Calculated properties

Formula  Symmetry  Functional  Formation energy [eV per atom]
tetragonal MgPt6Sn  #123  DFT (r2SCAN)  -0.52
triclinic Na3CaMg5Al3P8  #1  DFT (r2SCAN)  -0.87